Calculations on tetragonal InSn2I5 (I4/mcm) with LAK yield a computed E_g,dir − E_g (LAK) of 0.16 eV.